First-principles data

We ran r²SCAN on a self-trapped hole in CuGa3As2Se2 (space group P-4m2) (remark: no self-trapped carrier was found) and found that its trapping energy is 0.00 eV.
We ran r2SCAN+rVV10 with HSE06 band edges on the tetragonal CuGaTe2(110)/tetragonal AgInSe2(110) heterointerface (remark: not checked against measurements) and found that its valence offset (film less substrate) is 0.71 eV and its conduction offset (film less substrate) is 1.02 eV.
When EuCrO4(OH) (space group P21/c) is calculated with r2SCAN shifted to the HSE06 gap, the refractive index at long wavelengths is 2.02, the electronic permittivity is 4.10, the refractive index at 589 nm is 2.10, the birefringence at long wavelengths is 0.047, the birefringence at 589 nm is 0.064 and the Abbe number is 16.
When Ca2MnPt3 (10-11) (space group R-3m) (terminated by half a layer of Pt, with Ca beneath) is calculated with r²SCAN, the moment within spheres of topmost atoms (Mn) is 4.00 μB.
When ZnGa2Te2Se2 (space group P1) is calculated with r2SCAN+rVV10, the electrons per atom (filled shells, Zn 3d) is 10, the band centre from the valence band top (filled shells, Zn 3d) is -6.85 eV, the electrons per atom (filled shells, Ga 4s) is 1.1, the band centre from the valence band top (filled shells, Ga 4s) is -7.12 eV, the electrons per atom (filled shells, Ga 4p) is 1.8 and the electrons per atom (filled shells, Te 5s) is 1.7.
When Rb2SrUS4 (space group P2/m) is calculated with HSE06, the calculated least direct gap is 2.70 eV.
When BaZn2Ga (space group Amm2) is calculated with r²SCAN, the absorption of a small sphere in water (400 to 700 nm) is 14 μm²/μm³ and the absorption of a small sphere in water (700 to 1350 nm) is 6.3 μm²/μm³.
Experiment gives BeP2 (phase not stated) a density of 2.49 g/cm³. We ran r²SCAN on beryllium diphosphide (BeP2) (space group C2/c) and found that its energy above hull is 0.0 meV/atom, its cohesive energy is 3.92 eV/atom and its density is 2.49 g/cm³.
When the Si_Al defect in defect chalcopyrite zinc aluminum telluride (Wyck. 2c, x/a = 0, y/b = 0.5, z/c = 0.25) is calculated with DD-RSH-CAM, the transition level above valence band (+1/0) is 1.84 eV, the transition level below conduction band (+1/0) is 0.86 eV, the transition level above valence band (0/-1) is 1.98 eV and the transition level below conduction band (0/-1) is 0.72 eV.
We ran r²SCAN on YOsGeSi (space group P21/m) and found that its states at Fermi level with spin-orbit coupling is 0.32 per eV per atom.
When InGe3N3 (space group P-3) is calculated with r²SCAN, the net magnetic moment is 0.00 μB per atom.
When V3CoRu2 (space group P4/mmm) is calculated with r²SCAN, the reflectance (450 nm) is 63 %, the reflectance (550 nm) is 64 %, the reflectance (633 nm) is 62 % and the reflectance (650 nm) is 61 %.
When SrMg2ZnSi (space group I4mm) is calculated with r²SCAN, the elastic constant (C11) is 98.4 GPa, the elastic constant (C12) is 20.5 GPa, the elastic constant (C13) is 26.0 GPa, the elastic constant (C33) is 97.4 GPa, the elastic constant (C44) is 42.0 GPa and the elastic constant (C66) is 38.9 GPa.
We ran r²SCAN on Li4PdSbO6 (space group C2) and found that its distance to the next valence band of its spin is 1.34 eV.
When CaGa2Al6 (space group P4/mmm) is calculated with r²SCAN, the unscreened plasma energy of free electrons is 6.75 eV, the least unscreened plasma energy over polarisations is 4.40 eV, the lowest plasmon is 14.55 eV, the plasmonic quality −ε1/ε2 at 633 nm is 0.42, the sunlight absorbed by an opaque piece is 24 % and the daylight through a 10 nm film is 9 %.
When Ag2MnFe2(PO4)3 (space group C2/c) is calculated with r2SCAN+U, the nearest neighbours (P–O) is 1.53 Å, the nearest neighbours (Fe–O) is 1.97 Å, the nearest neighbours (Mn–O) is 2.18 Å and the nearest neighbours (Ag–O) is 2.39 Å.
We ran HISS on Ti5TaIn4 (space group P4/mmm) and found that its density of states within about 0.2 eV of the Fermi level is 0.409 states/eV per atom.
We ran r²SCAN on Mg2Zr2Rh3 (space group R-3m) and found that its absorption of a small sphere in water (400 to 700 nm) is 17 μm²/μm³ and its absorption of a small sphere in water (700 to 1350 nm) is 6.7 μm²/μm³.
When AgAlSiS4 (space group I-4) is calculated with PBEsol, the elastic constant C13 is 39.19 GPa, the elastic constant C33 is 62.70 GPa, the elastic constant C44 is 28.23 GPa, the Poisson's ratio (Hill average) is 0.300, the longitudinal speed of sound in a polycrystal is 4.620 km/s and the transverse speed of sound in a polycrystal is 2.471 km/s.
When C24H18N6 (space group P-1) is calculated with r2SCAN+rVV10, the formation energy is 0.05 eV per atom.
When ScCr6Ge6 (space group Amm2) is calculated with r²SCAN, the shear modulus is 86.7 GPa, the Young's modulus is 197 GPa, the Poisson ratio is 0.14, the density is 6.66 g/cm³, the hydrostatic bulk modulus is 87.6 GPa and the universal anisotropy index is 0.15.
Measurements on InF2 (phase not stated) find a density of 6.1 g/cm³. We ran r²SCAN on InF2 (space group C2/c) and found that its energy above hull is 0.0 meV/atom, its cohesive energy is 3.88 eV/atom and its density is 5.13 g/cm³.
We ran r2SCAN+D3(BJ) on zinc selenate (ZnSeO4) (space group I41/a) (remark: doubtful: two programs disagree under rev-vdW-DF2) and found that its lattice constant c is 13.63 Å.
We ran PBEsol on NaScTi2O6 (space group R3) and found that its bulk modulus is 149 GPa.
When unstrained HfSiO4 (phase not stated) is measured, the electronic permittivity is 3.8. When hafnon (hafnium orthosilicate) (+1% equibiaxial strain in (001)) is calculated with PBEsol, the lowest optical phonon at the zone centre (negative if imaginary) is 146.0 cm⁻¹, the mean electronic relative permittivity is 3.989, the long-wavelength refractive index (mean over directions) is 1.997 and the birefringence (extraordinary less ordinary index) is 0.065.
When C16H14O4S2 (space group P-1) is calculated with r2SCAN+rVV10, the electrons per atom (filled shells, S 3p) is 3.8 and the band centre from the valence band top (filled shells, S 3p) is -3.09 eV.
We ran r2SCAN+rVV10 on Ba3VBS7 (space group Pnma) and found that its mean Bader basin volume (Ba) is 26.5 Å³, its mean Bader basin volume (V) is 9.4 Å³, its mean Bader basin volume (B) is 4.7 Å³ and its mean Bader basin volume (S) is 30.8 Å³.
We ran r²SCAN on Y10Si6B (space group P-31m) and found that its states at the Fermi level per eV per atom of its element (Y 4d) is 0.59, its states at the Fermi level per eV per atom of its element (Si 3p) is 0.11 and its states at the Fermi level per eV per atom of its element (B 2p) is 0.43.
We ran r²SCAN on La2Sc2Sn2O (103) (space group I4/mmm) (terminated by half a layer of ScO, with Sn beneath) and found that its work function is 3.49 eV.
We ran r²SCAN on VNi3Rh (space group Cm) and found that its shear modulus is 96.0 GPa, its Young's modulus is 253 GPa, its Poisson ratio is 0.32, its density is 9.43 g/cm³, its hydrostatic bulk modulus is 233 GPa and its universal anisotropy index is 1.0.
When the P_Si defect in orthorhombic carnegieite NaAlSiO4 (4a position (0.03, 0.44, 0.62), optimal growth conditions for forming this defect) is calculated with r2SCAN with HSE06 band edges (remark: further charges may be stable), the formation energy with Fermi level in mid gap is -0.30 eV.
We ran HSE06 + spin-orbit coupling on n-type carriers in Ba2InAsS5 (space group Cmc21) and found that its Seebeck coefficient at 300 K (doping 1e+18 per cm³) is -567 μV/K, its Seebeck coefficient at 300 K (doping 1e+19 per cm³) is -369 μV/K, its Seebeck coefficient at 300 K (doping 1e+20 per cm³) is -181 μV/K and its Seebeck coefficient at 300 K (doping 1e+21 per cm³) is -31 μV/K.